Calculated properties

monoclinic La₂Mg₃Ga₂ (C2/m, no. 12) was studied in DFT (r2SCAN), where its unscreened Drude plasma frequency ħω_p equals 3.32 eV, its smallest principal value of unscreened ħω_p equals 2.46 eV, its energy of the lowest-lying plasmon equals 11.79 eV, its Q_LSP (−ε′/ε″) at 633 nm equals 0.16, its solar absorptivity of the opaque material equals 39 % and its visible light transmittance of a 10 nm film equals 20 %.

Within DFT (r2SCAN), the (100) surface of orthorhombic Y₆Ag₅Au (Cmmm, no. 65) (outermost layer Y₆Ag₅Au, subsurface Y₆Ag₅Au) is found to have a surface energy γ of 1.08 J m⁻².

Within r²SCAN+rVV10, C7H2NBr2Cl (P21/m) is found to have an avg. Bader charge (C) of 0.17 e, an avg. Bader charge (H) of 0.10 e, an avg. Bader charge (N) of -1.26 e, an avg. Bader charge (Br) of 0.03 e and an avg. Bader charge (Cl) of -0.21 e.

cubic ScNi₇ (Fm3̄m, no. 225) was studied in DFT (r2SCAN), where its imaginary part of the interband dielectric function at 3 eV equals 14 and its imaginary part of the interband dielectric function at 5 eV equals 10.

orthorhombic CdSnP₁₄ (Pnma, no. 62) was studied in r²SCAN shifted to the HSE06 gap, where its refractive index in the long-wavelength limit equals 3.04, its electronic part of the relative permittivity (εel) equals 9.23, its RI at 589 nm equals 3.46, its birefringence in the long-wavelength limit equals 0.347, its double refraction for 589 nm light equals 0.514 and its direct absorption onset at α = 1 μm⁻¹ equals 2.30 eV.

Within r²SCAN with HSE06 band edges, a Ga-on-Ge antisite (GaGe) in alpha-Ga₄GeO₈ (in the growth that favours it most) is found to have a formation energy with the Fermi level at midgap of 0.94 eV.

Y2TeSe (R3m) was studied in r²SCAN+rVV10, where its wavelength of the dip in reflectivity equals 470 nm and its reflectance at the dip equals 20 %.

Within r²SCAN+U, cubic Ba₂TaMoO₆ (Fm3̄m, no. 225) is found to have a Ta quadrupolar coupling constant CQ (absolute value) of 10.7 MHz, a highest nuclear quadrupole resonance frequency of tantalum of 2.30 MHz, a Vzz(Mo) of -0.11 ×10²¹ V/m², a Mo quadrupolar asymmetry parameter ηQ of 0.00, a Mo quadrupolar coupling constant CQ (absolute value) of 0.058 MHz and a highest nuclear quadrupole resonance frequency of molybdenum of 0.018 MHz.

Within DFT (r2SCAN), NpFe (Fd-3m) is found to have a density of states at the Fermi level of 0.77 per eV per atom.

Within DD-RSH-CAM, substitutional Cu on the Ti site (CuTi) in tetragonal BaTiO₃ (remark: further charges may be stable; By its imaginary polar vibration the perfect crystal would distort at 0 K, and these numbers are for the undistorted form) is found to have a charge-state transition level (-1/-2) referenced to the VBM of 1.07 eV, a charge-state transition level (-1/-2) under the CBM of 3.27 eV, a charge-state transition level (-2/-3) referenced to the VBM of 4.15 eV and a charge-state transition level (-2/-3) under the CBM of 0.19 eV.

monolayer BN stacked on monolayer In2Se3-down was studied in r²SCAN+rVV10 with HSE06 band edges, where its conduction band offset Ec(BN) − Ec(In₂Se₃-down) equals 2.95 eV.

orthorhombic HfZr₂Ir₂PdAl₃ (Amm2, no. 38) was studied in DFT (r2SCAN), where its bulk modulus equals 169 GPa.

Within r²SCAN with HSE06 band edges, substitutional Br on the Se site (BrSe) in monoclinic RuPSe (P2₁/c, no. 14) (in the growth that favours it most) is found to have a formation energy with the Fermi level at midgap of 1.81 eV.

orthorhombic Ba₅CaMg₆ (Immm, no. 71) was studied in DFT (r2SCAN), where its imaginary part of the interband dielectric function at 0.5 eV equals 63, its imaginary part of the interband dielectric function at 0.75 eV equals 34, its imaginary part of the interband dielectric function at 1 eV equals 16, its imaginary part of the interband dielectric function at 1.25 eV equals 11, its imaginary part of the interband dielectric function at 1.5 eV equals 10 and its imaginary part of the interband dielectric function at 2 eV equals 13.

Nb3Pd2 (I4/mmm) was studied in hybrid DFT (HSE06), where its lowest zone-center optical phonon frequency (negative if imaginary) equals 83.07 cm^-1.

tetragonal LaPdAl₅ (P4/mmm, no. 123) was studied in DFT (r2SCAN), where its Re εr at 633 nm wavelength equals 2.5 and its imaginary part of the relative permittivity at 633 nm equals 23.